BInS$_3$ (space group #2) by r2SCAN+rVV10 => conventional cell volume (Z = 2) 204.3 Å³
Na2LiMoF6 (space group Fm-3m) by r2SCAN+D3(BJ) => conventional cell volume 495.8 Å³, number of formula units Z 4
AcNi2As2 (space group Pnma) by r2SCAN => conventional cell volume (Z = 4) 376.4 Å³, volume per atom 18.82 Å³
MnO$_6$Se$_2$ (space group #14) by PET-OMat-S (machine-learned potential) => conventional cell volume 264.8 Å³, number of atoms in the cell 18
CPt$_3$ (space group #147) by r2SCAN => conventional cell volume (64 atoms) 906.2 Å³
Hg$_3$K (space group #194) by r2SCAN => conventional cell volume 239.5 Å³, number of atoms in the cell 8
TaNbP2 (space group P3m1) by PBE => conventional cell volume (4 atoms) 78.29 Å³
AlInO$_2$ (space group #107) by PBEsol+D3(BJ)-ATM => conventional cell volume 118.1 Å³, number of formula units Z 2
Ag$_3$Au (space group #65) by MACE-MPA-0 (machine-learned potential) => conventional cell volume 143.6 Å³, number of atoms in the cell 8
CaCoGe$_2$Ru (space group #119) by r2SCAN => conventional cell volume 170.8 Å³, number of atoms in the cell 10
BaCoMnO$_5$Sr (space group #47) by WC => conventional cell volume (9 atoms) 113.9 Å³
AlTaO4 (space group P-4m2) by PET-MAD-S 1.6 (machine-learned potential) => conventional cell volume (Z = 1) 59.07 Å³
LaNi$_2$O$_7$V (space group #59) by PBE+U => conventional cell volume (22 atoms) 293.9 Å³
Br$_8$Nb$_3$ (space group #166) by revTPSS (remark: it relaxed far from the starting structure) => conventional cell volume (hexagonal axes, Z = 6) 1883 Å³
Al$_7$CaIr$_2$ (space group #139) by r2SCAN+rVV10+SOC => conventional cell volume 354.4 Å³, number of atoms in the cell 20
NiPt (space group #166) by PBE => conventional cell volume (hexagonal axes, 6 atoms) 81.39 Å³, volume per atom 13.56 Å³
Au$_4$Ga$_4$Se$_7$Te (space group #156) by rev-vdW-DF2 => conventional cell volume 415.2 Å³, number of formula units Z 1, volume per atom 25.95 Å³
C$_4$HfSi$_2$Ti (space group #156) by r2SCAN => conventional cell volume 99.15 Å³, number of formula units Z 1
AlAu$_2$Pd$_3$ (space group #65) by PBEsol => conventional cell volume 364.6 Å³, number of formula units Z 4, volume per atom 15.19 Å³
AsMgNa (space group #216) by WC => conventional cell volume 277.0 Å³, number of atoms in the cell 12, volume per atom 23.08 Å³
Ag$_2$AlGaSe$_4$ (space group #82) by LDA => conventional cell volume (16 atoms) 385.2 Å³, volume per atom 24.07 Å³
Na2HgPb (space group Cmcm) by r2SCAN+rVV10 => conventional cell volume 445.8 Å³, number of formula units Z 4
MgYZn4 (space group P6/mmm) by r2SCAN => conventional cell volume 109.0 Å³, number of formula units Z 1
Cl$_2$I$_3$K (space group #63) by r2SCAN+rVV10 => conventional cell volume 921.4 Å³, number of formula units Z 4
cinnabar CdTe (space group P3121) by Stillinger-Weber (force field) => conventional cell volume 195.0 Å³, number of atoms in the cell 6, volume per atom 32.50 Å³
SiSn (space group Pm-3m) by GFN1-xTB (tight binding) => conventional cell volume 34.39 Å³, number of formula units Z 1
CeSbTe (space group #62) by r2SCAN+rVV10 => conventional cell volume 359.6 Å³, number of atoms in the cell 12
Cu$_2$SiTe$_3$ (space group #8) by PBEsol => conventional cell volume 304.8 Å³, number of atoms in the cell 12, volume per atom 25.40 Å³
C$_4$Mo$_3$Nb$_5$ (space group #8) by r2SCAN => conventional cell volume (Z = 2) 323.1 Å³, volume per atom 13.46 Å³
BiInSeTe$_2$ (space group #160) by r2SCAN+rVV10+SOC => conventional cell volume (hexagonal axes, Z = 3) 464.8 Å³
omega-phase Nb by WC => conventional cell volume (3 atoms) 53.61 Å³, volume per atom 17.87 Å³
CrF$_2$ (space group #55) by r2SCANh => conventional cell volume 160.6 Å³, number of atoms in the cell 12